Q: What does BKS (force field) give for alpha-cristobalite SiO2 in P41212?
A: The volume of the unit cell is 158.1 Å³ and the number of atoms in the cell is 12.